DFT results

Calculations on CoLa4Ni [P21/m] with DFT (r2SCAN) yield an electric field gradient V_zz at Co of -11.3 ×10²¹ V/m², an EFG asymmetry parameter η at the Co site of 0.13, an abs(C_Q) for Co of 115 MHz, a highest Co NQR frequency of 24.6 MHz, an electric field gradient V_zz at Ni of 10.5 ×10²¹ V/m² and an EFG asymmetry parameter η at the Ni site of 0.83.
Calculations on CdLiSr3 [Cmcm] with DFT (r2SCAN) yield an electric field gradient V_zz at Li of 0.01 ×10²¹ V/m², an electric field gradient V_zz at Cd of 1.30 ×10²¹ V/m² and an EFG asymmetry parameter η at the Cd site of 0.13.
Calculations on GaPt4Zn7 [P-1] with DFT (r2SCAN) yield an electric field gradient V_zz at Ga of -16.5 ×10²¹ V/m², an EFG asymmetry parameter η at the Ga site of 0.92, an abs(C_Q) for Ga of 68.3 MHz and a highest Ga NQR frequency of 38.7 MHz.
Calculations on GaPt4Si [P4/mmm] with DFT (r2SCAN) yield an electric field gradient V_zz at Ga of 0.17 ×10²¹ V/m², an EFG asymmetry parameter η at the Ga site of 0.00, an abs(C_Q) for Ga of 0.709 MHz, a highest Ga NQR frequency of 0.355 MHz and an EFG asymmetry parameter η at the Si site of 0.00.
Calculations on ClH2I3Np2 [P3m1] with r2SCAN+rVV10 yield an electric field gradient V_zz at Cl of 0.027 ×10²¹ V/m², an EFG asymmetry parameter η at the Cl site of 0.00, an abs(C_Q) for Cl of 0.052 MHz and a highest Cl NQR frequency of 0.026 MHz.
With DFT (r2SCAN), we obtain for Ba2Pd6SiSn [C2/m] an electric field gradient V_zz at Si of -4.29 ×10²¹ V/m² and an EFG asymmetry parameter η at the Si site of 0.29.
Calculations on NbOTiZr2 [P4/mmm] with DFT (r2SCAN) yield an electric field gradient V_zz at O of -2.17 ×10²¹ V/m², an EFG asymmetry parameter η at the O site of 0.00, an abs(C_Q) for O of 1.34 MHz and a highest O NQR frequency of 0.403 MHz.
With DFT (r2SCAN), we obtain for Ba2Au6GaAl [C2/m] an electric field gradient V_zz at Ba of -1.32 ×10²¹ V/m², an EFG asymmetry parameter η at the Ba site of 0.69, an abs(C_Q) for Ba of 7.52 MHz, a highest Ba NQR frequency of 4.05 MHz, an electric field gradient V_zz at Ga of -5.14 ×10²¹ V/m² and an EFG asymmetry parameter η at the Ga site of 0.97.
With DFT (r2SCAN), we obtain for HfLi2MgS4 [I-4m2] an electric field gradient V_zz at Mg of 0.19 ×10²¹ V/m², an EFG asymmetry parameter η at the Mg site of 0.00, an abs(C_Q) for Mg of 0.912 MHz, a highest Mg NQR frequency of 0.274 MHz, an electric field gradient V_zz at Hf of -25.6 ×10²¹ V/m² and an EFG asymmetry parameter η at the Hf site of 0.00.
With DFT (r2SCAN), we obtain for Cl2F2InK [P4/mmm] an electric field gradient V_zz at F of 13.6 ×10²¹ V/m² and an EFG asymmetry parameter η at the F site of 0.04.
Calculations on Cl4Cs2I2W [I4/mmm] with r2SCAN+U+rVV10 yield an electric field gradient V_zz at I of 43.3 ×10²¹ V/m², an EFG asymmetry parameter η at the I site of 0.00, an abs(C_Q) for I of 720 MHz, a highest I NQR frequency of 216 MHz, an electric field gradient V_zz at Cl of 11.5 ×10²¹ V/m² and an EFG asymmetry parameter η at the Cl site of 0.56.
Calculations on BaCl4Li2 [I-42d] with r2SCAN+rVV10 yield an electric field gradient V_zz at Li of -0.087 ×10²¹ V/m², an EFG asymmetry parameter η at the Li site of 0.05, an abs(C_Q) for Li of 0.084 MHz, a highest Li NQR frequency of 0.042 MHz, an electric field gradient V_zz at Ba of 5.40 ×10²¹ V/m² and an EFG asymmetry parameter η at the Ba site of 0.00.
With DFT (r2SCAN), we obtain for AsHfTi2 [Cmcm] an electric field gradient V_zz at Hf of -13.4 ×10²¹ V/m², an EFG asymmetry parameter η at the Hf site of 0.92, an abs(C_Q) for Hf of 1090 MHz, a highest Hf NQR frequency of 212 MHz, an electric field gradient V_zz at Ti of -1.85 ×10²¹ V/m² and an EFG asymmetry parameter η at the Ti site of 0.59.
With r2SCAN+rVV10, we obtain for CrCs2S4Zn [Fddd] an electric field gradient V_zz at Cs of 7.07 ×10²¹ V/m², an EFG asymmetry parameter η at the Cs site of 0.58, an abs(C_Q) for Cs of 0.586 MHz, a highest Cs NQR frequency of 0.121 MHz, an electric field gradient V_zz at Zn of -2.54 ×10²¹ V/m² and an EFG asymmetry parameter η at the Zn site of 0.20.
Calculations on CaIn2S4 (calcium indium sulfide) [Cmcm] with DFT (r2SCAN) yield an electric field gradient V_zz at Ca of 2.43 ×10²¹ V/m², an EFG asymmetry parameter η at the Ca site of 0.48, an abs(C_Q) for Ca of 2.40 MHz, a highest Ca NQR frequency of 0.501 MHz, an electric field gradient V_zz at In of -12.0 ×10²¹ V/m² and an EFG asymmetry parameter η at the In site of 0.07.
Calculations on Mg2PRh2 [P4/mbm] with DFT (r2SCAN) yield an electric field gradient V_zz at Mg of 1.93 ×10²¹ V/m², an EFG asymmetry parameter η at the Mg site of 0.18, an abs(C_Q) for Mg of 9.28 MHz, a highest Mg NQR frequency of 2.77 MHz, an electric field gradient V_zz at Rh of 5.62 ×10²¹ V/m² and an EFG asymmetry parameter η at the Rh site of 0.47.